Calculated properties

We ran PET-OMAD-S (machine-learned potential) on tetragonal K₂BrF (P4/mmm, no. 123) (remark: doubtful: the cell and its end members may not have kept one structure) and found that its KF–KBr mixing energy (Fm-3m endmembers as reference) is 157.8 meV/atom.